Calculations on Ca2Zr7O16 in R-3 with r²SCAN yield a square root of the per-axis mean-square displacement (MSD) of Ca at 298 K of 0.085 Å, a square root of the per-axis mean-square displacement (MSD) of Zr at 298 K of 0.057 Å and a square root of the per-axis mean-square displacement (MSD) of O at 298 K of 0.076 Å.
With r²SCAN+U, we obtain for TbCu3Fe4O12 (terbium copper iron oxide) in Im-3 a square root of the per-axis mean-square displacement (MSD) of Tb at 298 K of 0.082 Å, a square root of the per-axis mean-square displacement (MSD) of Cu at 298 K of 0.060 Å, a square root of the per-axis mean-square displacement (MSD) of Fe at 298 K of 0.062 Å and a square root of the per-axis mean-square displacement (MSD) of O at 298 K of 0.073 Å.
Calculations on SrGe2O5 in P-1 with r²SCAN yield a square root of the per-axis mean-square displacement (MSD) of Sr at 298 K of 0.079 Å, a square root of the per-axis mean-square displacement (MSD) of Ge at 298 K of 0.062 Å and a square root of the per-axis mean-square displacement (MSD) of O at 298 K of 0.078 Å.
With r²SCAN, we obtain for Ga2S3 (gallium sulfide) in Imm2 a square root of the per-axis mean-square displacement (MSD) of Ga at 298 K of 0.100 Å and a square root of the per-axis mean-square displacement (MSD) of S at 298 K of 0.103 Å.
Calculations on RbBa4Sb3O in I4/mcm with r²SCAN+rVV10 yield a square root of the per-axis mean-square displacement (MSD) of Rb at 298 K of 0.159 Å, a square root of the per-axis mean-square displacement (MSD) of Ba at 298 K of 0.117 Å, a square root of the per-axis mean-square displacement (MSD) of Sb at 298 K of 0.115 Å and a square root of the per-axis mean-square displacement (MSD) of O at 298 K of 0.122 Å.
Calculations on Ga2Te5 in I4/m with r²SCAN+rVV10 yield a square root of the per-axis mean-square displacement (MSD) of Ga at 298 K of 0.114 Å and a square root of the per-axis mean-square displacement (MSD) of Te at 298 K of 0.113 Å.
With r²SCAN+rVV10, we obtain for Ca2MgSb2 (calcium magnesium antimonide) in Cmc21 a square root of the per-axis mean-square displacement (MSD) of Ca at 298 K of 0.132 Å, a square root of the per-axis mean-square displacement (MSD) of Mg at 298 K of 0.116 Å and a square root of the per-axis mean-square displacement (MSD) of Sb at 298 K of 0.114 Å.
Calculations on tetragonal TlInTe2 with r²SCAN+rVV10 yield a square root of the per-axis mean-square displacement (MSD) of Tl at 298 K of 0.202 Å, a square root of the per-axis mean-square displacement (MSD) of In at 298 K of 0.137 Å and a square root of the per-axis mean-square displacement (MSD) of Te at 298 K of 0.131 Å.
With r²SCAN, we obtain for Ca2P2S6 in P21/c a square root of the per-axis mean-square displacement (MSD) of Ca at 298 K of 0.124 Å, a square root of the per-axis mean-square displacement (MSD) of P at 298 K of 0.095 Å and a square root of the per-axis mean-square displacement (MSD) of S at 298 K of 0.113 Å.
With r²SCAN, we obtain for Bi2TiO5 (bismuth titanium oxide) in Cmc21 a square root of the per-axis mean-square displacement (MSD) of Bi at 298 K of 0.092 Å, a square root of the per-axis mean-square displacement (MSD) of Ti at 298 K of 0.079 Å and a square root of the per-axis mean-square displacement (MSD) of O at 298 K of 0.117 Å.
Calculations on BaP8 (barium phosphide) in P-1 with r²SCAN yield a square root of the per-axis mean-square displacement (MSD) of Ba at 298 K of 0.108 Å and a square root of the per-axis mean-square displacement (MSD) of P at 298 K of 0.097 Å.
Calculations on Pd2Se3 in Cmcm with r²SCAN+rVV10 yield a square root of the per-axis mean-square displacement (MSD) of Pd at 298 K of 0.114 Å and a square root of the per-axis mean-square displacement (MSD) of Se at 298 K of 0.119 Å.